ScCr2AlO6 (R3) was studied in LDA+U, where its unit-cell volume (hexagonal axes) equals 286.7 Å³ and its number of atoms in the cell equals 30.
Within PBE, SnWO5 (I4mm) is found to have a volume of the unit cell (Z = 2) of 265.2 Å³ and a volume per atom of 18.94 Å³.